First-principles data

## NiMnIn2O6 (space group P21/c)
r²SCAN+U results
electron mass (at 10° from c): 1.0 m_e
electron mass (along b): 1.6 m_e
electron mass (at 10° from the normal to the bc plane): 3.1 m_e

## AcRhO3 (space group Pm-3m)
DFT (r2SCAN) results
mass that the first step takes up as O2: 2.9 %

## Li2PuF8 (space group C2/m)
DFT (r2SCAN) results
electron mass (along b): 8.4 m_e

## Cd4Te3S (space group Pmm2)
DFT (r2SCAN) results
mean static permittivity: 10.5
mean polar phonon: 24 meV
mean phonon: 15 meV

## Tl2PbMgO6 (space group R3)
DFT (r2SCAN) results
mean Bader charge (Tl): 1.59 e
mean Bader charge (Pb): 2.11 e
mean Bader charge (Mg): 1.77 e
mean Bader charge (O): -1.18 e

## Rb3LiMn2Cl9 (space group P-3m1)
r²SCAN+U+rVV10 results
magnetisation: 0.29 T
spin polarisation at Fermi level: 100 %

## gallium dibromide (GaBr2) (space group Pnna)
r²SCAN+rVV10 results
vibrational free energy (50 K): 17 meV/atom
vibrational free energy (100 K): 8 meV/atom
vibrational free energy (200 K): -26 meV/atom
vibrational free energy (298 K): -70 meV/atom
vibrational free energy (600 K): -252 meV/atom
vibrational free energy (1000 K): -553 meV/atom

## Y3Ni2Cu4 (space group C2/m)
DFT (r2SCAN) results
nearest neighbours (Ni–Cu): 2.37 Å
nearest neighbours (Y–Cu): 2.95 Å
nearest neighbours (Y–Ni): 2.95 Å

## AgCuSb2Se4 (space group C2)
r²SCAN+rVV10 results
mean phonon frequency (Ag): 73 cm-1
mean phonon frequency (Cu): 110 cm-1
mean phonon frequency (Sb): 99 cm-1
mean phonon frequency (Se): 128 cm-1

## Mg2AuGa (space group P21/m)
DFT (r2SCAN) results
colour CIELAB (L*): 85
colour CIELAB (a*): -1
colour CIELAB (b*): 1
colour CIELAB (C*): 1

## Li2Mg2TlGaO6 (space group C2), +1.5% biaxial strain in the (001) plane
r²SCAN+D3(BJ) results
lowest optical phonon at the zone centre (negative if imaginary): 127.9 cm⁻¹
mean electronic relative permittivity: 4.021
long-wavelength refractive index (mean over directions): 2.005

## Ni2PdSi (space group Cmcm)
DFT (r2SCAN) results
shear modulus: 68 GPa
Young's modulus: 182 GPa